DFT results

TiIrSi2 (space group P4/mmm) was studied in MACE-MPA-0 (machine-learned potential) (remark: doubtful: it relaxed to a cell whose proportions differ from the given one's by over 8%), where its elastic tensor component C44 equals 54.78 GPa, its Voigt-Reuss-Hill Poisson ratio ν_VRH equals 0.401, its longitudinal sound speed in the polycrystalline material equals 5.732 km/s, its transverse wave speed cT in a polycrystalline solid equals 2.328 km/s and its elastic Debye temperature θD equals 330.1 K. Within GGA-PBEsol, CuIr (space group P4/mmm) is found to have an elastic tensor component C44 of 115.0 GPa, a direction-averaged ωp of 7.537 eV, an ab-plane unscreened plasma frequency of 8.099 eV, a Drude plasma energy ħω_p along the c axis of 6.262 eV, a mean ρ0 × λ over crystal directions of 4.365 10⁻¹⁶ Ω m² and a (ρλ)_ab of 4.026 10⁻¹⁶ Ω m². Ti3Ni2 (space group P-3m1) was studied in SevenNet-l3i5 (machine-learned potential), where its elastic tensor component C44 equals 23.57 GPa, its Voigt-Reuss-Hill Poisson ratio ν_VRH equals 0.394, its longitudinal sound speed in the polycrystalline material equals 4.971 km/s, its transverse wave speed cT in a polycrystalline solid equals 2.077 km/s and its elastic Debye temperature θD equals 279.8 K. SrGaGeH (space group P3m1) (+3% biaxial strain in the (0001) plane) was studied in GGA-PBEsol, where its elastic tensor component C44 equals 38.97 GPa, its energy relative to the unstrained structure equals 14.69 meV atom⁻¹, its ⟨σ∥⟩ (tension positive) equals 4.104 GPa, its Voigt-Reuss-Hill Poisson ratio ν_VRH equals 0.149, its longitudinal sound speed in the polycrystalline material equals 4.304 km/s and its transverse wave speed cT in a polycrystalline solid equals 2.765 km/s. Within GGA-PBEsol, zinc-blende SnC is found to have an elastic tensor component C44 of 119.0 GPa, a Voigt-Reuss-Hill Poisson ratio ν_VRH of 0.232, an estimated Vickers hardness (empirical correlation) of 13.32 GPa, a longitudinal sound speed in the polycrystalline material of 6.093 km/s, a transverse wave speed cT in a polycrystalline solid of 3.599 km/s and an elastic Debye temperature θD of 471.8 K. MoSi3C4 (space group P3m1) was studied in PET-OMAD-S (machine-learned potential), where its elastic tensor component C44 equals 83.93 GPa, its Voigt-Reuss-Hill Poisson ratio ν_VRH equals 0.272, its longitudinal sound speed in the polycrystalline material equals 9.179 km/s, its transverse wave speed cT in a polycrystalline solid equals 5.137 km/s and its elastic Debye temperature θD equals 767.6 K. Within GGA-PBE, B2 NiGa (space group Pm-3m) is found to have an elastic tensor component C44 of 79.76 GPa, a direction-averaged ωp of 7.069 eV, a mean ρ0 × λ over crystal directions of 7.206 10⁻¹⁶ Ω m² and a Voigt-Reuss-Hill Poisson ratio ν_VRH of 0.376. Ti2Li (space group P63/mmc) was studied in PET-OMat-S (machine-learned potential), where its elastic tensor component C44 equals 35.23 GPa, its Voigt-Reuss-Hill Poisson ratio ν_VRH equals 0.307, its longitudinal sound speed in the polycrystalline material equals 5.783 km/s, its transverse wave speed cT in a polycrystalline solid equals 3.052 km/s and its elastic Debye temperature θD equals 401.0 K.